Calculated properties

## Lu2MnSe4 (Fd-3m)
r2SCAN results
largest site-resolved magnetic moment: 4.35 μB
saturation magnetisation μ_0M_s: 0.00 T
E(lowest non-FM order) − E(FM): -5 meV per magnetic atom

## Al4 Mn2 Ru3 (P-3m1)
r2SCAN results
largest site-resolved magnetic moment: 3.42 μB
saturation magnetisation μ_0M_s: 0.00 T
absolute value of the spin polarization at EF: 0.00 %
E(lowest non-FM order) − E(FM): -195 meV per magnetic atom

## B1 Ir2 Mn1 (P-6m2)
r2SCAN results
largest site-resolved magnetic moment: 3.92 μB
saturation magnetisation μ_0M_s: 0.00 T
absolute value of the spin polarization at EF: 0.00 %
E(lowest non-FM order) − E(FM): -175 meV per magnetic atom

## As1 V1 Zr1 (I4/mmm)
r2SCAN results
largest site-resolved magnetic moment: 1.15 μB
saturation magnetisation μ_0M_s: 0.00 T
absolute value of the spin polarization at EF: 0.00 %
E(lowest non-FM order) − E(FM): -34 meV per magnetic atom

## Zr5Al3 (I4/mcm)
r2SCAN results
remark: the magnetic order is undecided
largest site-resolved magnetic moment: 0.37 μB
saturation magnetisation μ_0M_s: 0.18 T
absolute value of the spin polarization at EF: 32 %
E(lowest non-FM order) − E(FM): 0.0 meV per magnetic atom

## Ca5 P3 (Cmcm)
r2SCAN+rVV10 results
remark: the magnetic order is undecided
largest site-resolved magnetic moment: 0.04 μB
saturation magnetisation μ_0M_s: 0.04 T
absolute value of the spin polarization at EF: 67 %

## Ga2 Hg4 Mn1 Te8 (I-4m2)
r2SCAN+rVV10 results
largest site-resolved magnetic moment: 4.35 μB
saturation magnetisation μ_0M_s: 0.00 T
E(lowest non-FM order) − E(FM): -15 meV per magnetic atom

## Al2 B2 Fe1 (P4/mbm)
r2SCAN results
remark: the magnetic order is undecided
largest site-resolved magnetic moment: 0.73 μB
saturation magnetisation μ_0M_s: 0.00 T
absolute value of the spin polarization at EF: 0.00 %
E(lowest non-FM order) − E(FM): -4 meV per magnetic atom

## Ca6 N1 Zn2 (Fm-3m)
r2SCAN results
remark: the magnetic order is undecided
largest site-resolved magnetic moment: 0.02 μB
saturation magnetisation μ_0M_s: 0.04 T
absolute value of the spin polarization at EF: 9 %

## Cu1 Mn1 P2 Zn1 (P2_1/c)
r2SCAN+rVV10 results
largest site-resolved magnetic moment: 2.29 μB
saturation magnetisation μ_0M_s: 0.00 T
absolute value of the spin polarization at EF: 0.00 %
E(lowest non-FM order) − E(FM): -29 meV per magnetic atom

## Fe1 Sc2 Si2 (C2/m)
r2SCAN results
largest site-resolved magnetic moment: 1.90 μB
saturation magnetisation μ_0M_s: 0.00 T
absolute value of the spin polarization at EF: 0.00 %
E(lowest non-FM order) − E(FM): -69 meV per magnetic atom

## F6 Ni1 Pd2 (P2_1/c)
r2SCAN+U+rVV10 results
largest site-resolved magnetic moment: 1.73 μB
saturation magnetisation μ_0M_s: 0.00 T
E(lowest non-FM order) − E(FM): -64 meV per magnetic atom

## O8 Ta3 (Pmc2_1)
HSE06 results
remark: the magnetic order is undecided
largest site-resolved magnetic moment: 0.79 μB
saturation magnetisation μ_0M_s: 0.00 T
E(lowest non-FM order) − E(FM): -37 meV per magnetic atom

## low-temperature phase MnBi (P63/mmc)
r2SCAN results
largest site-resolved magnetic moment: 4.13 μB
saturation magnetisation μ_0M_s: 0.95 T
absolute value of the spin polarization at EF: 24 %
E(lowest non-FM order) − E(FM): 98 meV per magnetic atom
experiment: ordered moment 3.8 μB (low-temperature phase (LTP), for Mn, low temperature, approximate, neutron scattering), saturation magnetisation 0.779 T (NiAs type, 290 K)

## Fe1 Ni7 (Fm-3m)
r2SCAN results
largest site-resolved magnetic moment: 3.13 μB
saturation magnetisation μ_0M_s: 1.09 T
absolute value of the spin polarization at EF: 67 %
E(lowest non-FM order) − E(FM): 61 meV per magnetic atom

## C2 Gd1 K1 O6 (R-3)
r2SCAN results
remark: the magnetic order is undecided
largest site-resolved magnetic moment: 6.86 μB
saturation magnetisation μ_0M_s: 0.57 T
E(lowest non-FM order) − E(FM): 0.0 meV per magnetic atom